Calculated properties

* NiAs-type TiS: DFT (r2SCAN) Bader partial charge averaged over Ti sites 1.47 e, Bader partial charge averaged over S sites -1.47 e
* In2Pb2STe4 in R3m, #160: rVV10 cell volume per atom 33 Å³/atom
* Sc5RuPt4 in P4/mmm, 99Ru Mössbauer spectrum: DFT (r2SCAN) isomeric shift of ruthenium referred to Ru metal -0.12 mm/s, ruthenium nuclear quadrupole coupling e²Qq 0.37 mm/s, electric field gradient Vzz at Ru 4.81 ×10²¹ V/m², EFG asymmetry parameter η at the Ru site 0.00
* C17H12BrCl4NO2 in P21, #4: r2SCAN+rVV10 absolute value of eQV_zz/h at the bromine nucleus 556 MHz, frequency of the uppermost Br NQR line 279 MHz
* Er2WO6 in P2/c: DFT (r2SCAN) hole mass 2° off [10−1] 3.4 mₑ, hole mass 25° off [101] 6.5 mₑ, effective hole mass parallel to b 7.0 mₑ
* Rh5ThAs2 in Immm, #71: r2SCAN, Reuss's bound at 300 K BR (300 K, r2SCAN) 185.3 GPa
* Pnma MoO3(100) on F-43m ZnS(110): r2SCAN+rVV10 with HSE06 band edges Ev(MoO3) - Ev(ZnS) -2.38 eV, Ec(MoO3) - Ec(ZnS) -2.58 eV
* RePbO4Cl in Pmn21, #31: DFT (r2SCAN) mean vibrational wavenumber of the Pb sublattice 57 cm^-1, mean vibrational wavenumber of the Re sublattice 195 cm^-1, mean vibrational wavenumber of the O sublattice 456 cm^-1, mean vibrational wavenumber of the Cl sublattice 133 cm^-1
* Pt5GeP in P4/mmm, #123: DFT (r2SCAN) cell volume per atom 15 Å³/atom
* Cu5BaSi2 in Immm, #71: DFT (r2SCAN) mean Ba Bader volume 25.7 Å3, mean Cu Bader volume 16.0 Å3, mean Si Bader volume 16.4 Å3
* C15H16N2O4 in P-1, #2: hybrid DFT (HSE06) theoretical electronic band gap 3.6 eV
* Cu2Ti in Cmcm, #63, T = 600 K: DFT (r2SCAN) (remark: metallic, and in good metals electrons carry most of the heat; the lattice part leaves out scattering by electrons, so may be too high) κL 4.0 W/m·K, lattice contribution to thermal conductivity in the isotopically pure limit 4.0 W/m·K, lattice thermal conductivity of a polycrystal with 100 nm grains 3.5 W/m·K, phononic thermal diffusivity 1.3 mm²/s, CV per unit volume 3.10 MJ/(m³ K), mode-heat-capacity-weighted average anharmonic linewidth as a percentage of frequency 2.4